We ran r2SCAN+rVV10 on orthorhombic KLaUS₄ [Imma, no. 74] and found that its convex hull distance ΔE_hull is 121 meV per atom, its E_coh is 5.31 eV per atom, its D_calc is 4.11 g/cm^3 and its DFT+SOC formation energy is -1.955 eV per atom. We ran HSE06+SOC on mobile electrons in triclinic C₁₄H₂₈N₂O₁₂Zn [P1̄, no. 2] (remark: The electrons are so heavy that they may hop rather than move in bands, which the calculation assumes) and found that its Seebeck coefficient at room temperature and a carrier concentration of 1e+18 cm⁻³ is -688 μV K⁻¹, its Seebeck coefficient at room temperature and a carrier concentration of 1e+19 cm⁻³ is -490 μV K⁻¹, its Seebeck coefficient at room temperature and a carrier concentration of 1e+20 cm⁻³ is -290 μV K⁻¹ and its Seebeck coefficient at room temperature and a carrier concentration of 1e+21 cm⁻³ is -77 μV K⁻¹. When Sr5CaHg4 [P4/mmm] is calculated with PET-OMat-S (machine-learned potential), the average volume per atom is 35.6 Å³ per atom. When monoclinic C₄H₁₄Na₂O₉S₄ [Pc, no. 7] is calculated with r2SCAN+rVV10 shifted to the HSE06 gap, the RI at 589 nm (33° from the c axis) is 1.62, the refractive index along the b axis at 589 nm is 1.62 and the 589 nm refractive index along an indicatrix axis inclined at 27° to a is 1.69. We ran r2SCAN+rVV10 on orthorhombic Cu₂Se₃ [Pmn2₁, no. 31] and found that its D_calc is 6.25 g/cm^3, its decomposition energy ΔE_d (compound minus competing phases) is 28 meV per atom, its E_coh is 3.41 eV per atom and its electronic DOS g(E_F) is 0.58 per eV per atom. We ran r2SCAN+rVV10 on monoclinic Tl₃Ac₂PuSe₆ [C2/m, no. 12] and found that its electron effective mass m_n* (density of states) is 7.3 m₀, its 300 K effective density of conduction-band states N_C is 4.9e+20 per cm³, its splitting between the lowest CB and the next like-spin CB is 0.04 eV, its opposite-spin CB edge relative to the overall CB minimum is 0.94 eV, its hole effective mass is 13 m₀ and its valence band DOS mass is 7.4 m₀. When PdAu6In2 [C2/m] is calculated with r²SCAN, the absorption cross section per particle volume (C_abs/V) for a small sphere immersed in water, 400 to 700 nm is 24 μm²/μm³ and the absorption cross section per particle volume (C_abs/V) for a small sphere immersed in water, 700 to 1350 nm is 2.7 μm²/μm³. We ran r²SCAN on tetragonal Sr₂Cu₂ZnO₂S₂ [I4/mmm, no. 139] and found that its first moment of the normalized strontium partial phonon density of states is 135 cm⁻¹, its first moment of the normalized copper partial phonon density of states is 84 cm⁻¹, its first moment of the normalized zinc partial phonon density of states is 184 cm⁻¹, its first moment of the normalized oxygen partial phonon density of states is 360 cm⁻¹ and its first moment of the normalized sulfur partial phonon density of states is 217 cm⁻¹. We ran r2SCAN+SOC on tetragonal CuAlGeTe₄ [I4̄, no. 82] and found that its valence-band spin-orbit splitting Δ_SO is 0.62 eV, its spin splitting ΔE_VB is 0.00 meV, its coefficient α of the SOC-induced valence-band spin splitting is 0.23 eV Å, its conduction-band spin splitting Δ_c is 0.00 meV and its conduction-band spin-splitting constant α is 0.12 eV Å. When orthorhombic Gd₃UO₄Cl₄ [Pmm2, no. 25] is calculated with r2SCAN+U, the average volume per atom is 17.9 Å³ per atom. We ran r²SCAN on ScPdAs [Pnma] and found that its shear modulus μ is 60 GPa and its Young's modulus is 156 GPa. We ran r²SCAN on monoclinic CsGdMo₂O₈ [P2/c, no. 13] (T/K = 300) and found that its κ_ph is 1.1 W m⁻¹ K⁻¹, its isotopically pure κ_ph is 1.1 W m⁻¹ K⁻¹, its phonon thermal conductivity κ_ph in grains of size 100 nm is 1.0 W m⁻¹ K⁻¹, its lattice contribution to the thermal diffusivity is 0.56 mm²/s, its constant-volume heat capacity is 1.92 MJ/(m³ K) and its anharmonic phonon line width in % of frequency (heat-capacity-weighted average) is 3.6.